Computed values

HISS predicts that SnZnNa$_{2}$STe$_{3}$ in Cm has a unit cell volume (Z = 2) of 521.4 Å³.

vdW-DF-cx gives LuHO in P4/nmm a volume of the unit cell of 59.10 Å³ and a number of atoms in the cell of 6.

DFT (PBEsol) gives ordered Ba$_{0.5}$Sr$_{0.5}$AgGe$_{3}$ in Amm2 a cell volume of 436.6 Å³ and a number of atoms in the cell of 20.

DFT (PBEsol) predicts that SrSi$_{2}$ in P4$_{1}$32 has a unit cell volume (12 atoms) of 273.7 Å³.

DFT (PBEsol) predicts that SnSi$_{4}$C$_{2}$Ge$_{3}$ in Cm has a conventional cell volume of 347.8 Å³, a number of formula units Z of 2 and a volume per atom of 17.39 Å³.

DFT (PBE) predicts that ordered Hf$_{0.25}$Zr$_{0.75}$S$_{2}$ in I$\bar{4}$2m has a volume of the unit cell of 501.8 Å³ and a number of atoms in the cell of 24.

DFT-LDA predicts that YInSc4N6 in Cmmm has a unit cell volume of 281.5 Å³ and a number of atoms in the cell of 24.

PET-OMat-S (machine-learned potential) predicts that ZrTi3Si3Ge in Pm has a unit cell volume of 128.1 Å³, a number of formula units Z of 1 and a volume per atom of 16.02 Å³.